{"formula": "Fm-3m HfN(100) on Fm-3m TiC(100)", "xc": "r2SCAN+rVV10", "ideal work of separation (W_sep) [J/m^2]": 4.72, "shortest film–substrate distance [Å]": 2.18, "contact potential difference [eV]": -2.14}
{"formula": "Mn3AlC", "sg": "Pm-3m", "xc": "r2SCAN", "ħω_p (intraband, unscreened) [eV]": 2.28, "position of the lowest plasmon resonance [eV]": 16.17, "solar energy absorption of an opaque layer [%]": 49, "visible transmittance T_vis at a film thickness of 10 nm [%]": 28, "mean imaginary part of the interband dielectric function from 800 to 2500 nm": 28}
{"formula": "Sr7Ru6O21", "sg": "R3", "xc": "r2SCAN", "remark": "has imaginary modes; may be too low, without LO-TO splitting", "max. phonon frequency [cm-1]": 784}
{"formula": "YSc2Cu9", "sg": "R-3m", "xc": "r2SCAN", "⟨V_Bader⟩(Y) [Å³]": 15.1, "⟨V_Bader⟩(Sc) [Å³]": 11.6, "⟨V_Bader⟩(Cu) [Å³]": 15.2}
{"formula": "Ta2PtPd", "sg": "Cmmm", "xc": "HSEsol", "lowest zone-center optical phonon frequency (negative if imaginary) [cm-1]": 59.34}
{"formula": "Ta6W5Ir", "sg": "Immm", "xc": "r2SCAN", "L* (CIELAB colour)": 79, "a*": 2, "yellowness (b*)": 4, "chroma (C*_ab)": 5}
{"formula": "Cd2Nb2O7", "sg": "C2/m", "xc": "MACE-MPA-0 (machine-learned potential)", "lowest zone-center optical phonon frequency (negative if imaginary) [cm-1]": 52.85}
{"formula": "UFeAl", "sg": "Amm2", "xc": "r2SCAN", "U 6d projected DOS at the Fermi level (states/eV per U atom)": 0.51, "U 5f projected DOS at the Fermi level (states/eV per U atom)": 1.93, "Fe 3d projected DOS at the Fermi level (states/eV per Fe atom)": 0.51, "Al 3p projected DOS at the Fermi level (states/eV per Al atom)": 0.25}
{"formula": "LaOBr", "sg": "P4/nmm", "case": "(001) surface, ending in Br over La, from the bulk band edges", "xc": "r2SCAN", "surface IP [eV]": 7.3}
{"formula": "C20H28MgNa2O26", "sg": "C2/m", "xc": "r2SCAN+rVV10", "elastic shear modulus [GPa]": 7.5, "tensile modulus [GPa]": 20.2, "Poisson's ratio (μ)": 0.36, "volumetric mass density [g/cm^3]": 1.77, "inverse volume compressibility [GPa]": 18.4, "universal elastic anisotropy index": 27}
{"formula": "CeGdO2Te", "sg": "I4mm", "xc": "r2SCAN", "modulus of the oxygen nuclear quadrupole coupling e²Qq/h [MHz]": 0.584, "highest zero-field quadrupole resonance frequency of the O nuclei [MHz]": 0.174, "principal EFG component V_zz at the Te site [×10²¹ V/m²]": -1.74, "η of the EFG at Te": 0.10}
{"formula": "CuAsO4", "sg": "I-4", "xc": "HSE06", "computed smallest valence-to-conduction band separation at the same k-point [eV]": 2.60, "computed electronic band gap E_g with SOC included [eV]": 2.37}
{"formula": "Y3Cu6Ga5", "sg": "Immm", "xc": "r2SCAN", "nearest-neighbour Cu–Ga distance [Å]": 2.45, "nearest-neighbour Y–Cu distance [Å]": 2.93}
{"formula": "Ta2Se3", "sg": "P2_1/m", "case": "(010) slab, d_slab = 10.1 Å", "xc": "HSE06", "computed bandgap [eV]": 0.5}
{"formula": "CuHgMnSnSe4", "sg": "I-4", "xc": "HSE06", "computed bandgap [eV]": 0.4}
{"formula": "zinc-blende ZnS", "case": "interstitial beryllium (Be(i)) diffusion, charge state +2", "xc": "RPA+ on HSE06's orbitals", "remark": "this method missed its lab check", "migration energy for three-dimensional diffusion [eV]": 1.38}